Simulation summary

## BaFe₂P₂O₈ in No. 1
r2SCAN+U results
highest phonon frequency: 1170 cm-1
highest longitudinal phonon frequency at gamma: 1169 cm-1
mean phonon frequency: 441 cm-1
Debye temperature of the mean phonon frequency: 846 K
widest phonon gap: 303 cm-1
zero point energy: 82.0 meV/atom